First-principles data

alpha-quartz germanium dioxide (P3121), vacancy on the oxygen sublattice paired with a vacancy on the oxygen sublattice by PBE0 => binding energy (positive if they attract) (v_O(0) + v_O(0) → v_O–v_O(0)) 0.10 eV
C28H22Cl4N2Pt (P-1) by r2SCAN+rVV10 shifted to the HSE06 gap => refractive index at 589 nm (at 50° from b) 1.80, refractive index at 589 nm (at 40° from c) 1.87, refractive index at 589 nm (at 40° from b) 1.96
Ti2ZrMgN (P4/mmm) by r2SCAN => states at the Fermi level per eV per atom of its element (Zr 4d) 0.95, states at the Fermi level per eV per atom of its element (Ti 3d) 0.96, states at the Fermi level per eV per atom of its element (N 2p) 0.059
Sr3EuCl8 (I4/mmm), at 300 K by r2SCAN+rVV10 => lattice thermal conductivity 2.5 W/(m K), isotopically pure lattice thermal conductivity 2.5 W/(m K), lattice thermal conductivity in 100 nm grains 2.0 W/(m K), lattice thermal diffusivity 1.7 mm²/s, isochoric heat capacity 1.43 MJ/(m³ K), heat capacity weighted anharmonic linewidth percent of frequency 4.5
diopside (calcium magnesium metasilicate) (C2/c), phosphorus substitutional on silicon, in the growth limit that most favours this defect by r2SCAN with HSE06 band edges (remark: further charges may be stable) => formation energy with Fermi level in mid gap 0.42 eV
InAl4Sb3As2 (R3m) by SevenNet-0 (machine-learned potential) => formation energy -0.2 eV/atom
SrAuGa2Sn (Imm2) by r2SCAN => states at Fermi level with spin-orbit coupling 0.30 per eV per atom
AuPt8B5 (C2/m) by r2SCAN => interband ε2 (0.5 eV) 80, interband ε2 (0.75 eV) 40, interband ε2 (1 eV) 27, interband ε2 (1.25 eV) 27, interband ε2 (1.5 eV) 26, interband ε2 (2 eV) 19